| crystal | space group | case | theory | remark | result |
|---|---|---|---|---|---|
| AgZn3InS5 | P1 | self-trapped hole | r2SCAN | no self-trapped carrier was found | E<sub>ST</sub> 0.00 eV |
| BaNb<sub>2</sub>O<sub>4</sub> | Pbcm, #57 | electron trapped by its own lattice distortion | r2SCAN | no self-trapped carrier was found | E<sub>ST</sub> 0.00 eV |
| Co<sub>3</sub>InSnS<sub>2</sub> | R-3m, #166 | hole trapped by its own lattice distortion | r2SCAN | no self-trapped carrier was found | E<sub>ST</sub> 0.00 eV |
| anorpiment (As2S3) | P-1 | self-trapped electron | r2SCAN+rVV10 | - | E<sub>ST</sub> 0.06 eV; E<sub>c</sub> − E<sub>t</sub> 0.90 eV; lattice distortion energy 0.84 eV |
| zinc-blende gallium(III) antimonide | F-43m, #216 | hole trapped by its own lattice distortion | r2SCAN+rVV10 | no self-trapped carrier was found | E<sub>ST</sub> 0.00 eV |
| orthorhombic silver gallium disulfide | - | hole trapped by its own lattice distortion | r2SCAN | no self-trapped carrier was found | E<sub>ST</sub> 0.00 eV |
| Cu<sub>2</sub>In<sub>2</sub>Se<sub>3</sub>S | C2, #5 | hole trapped by its own lattice distortion | r2SCAN | no self-trapped carrier was found | E<sub>ST</sub> 0.00 eV |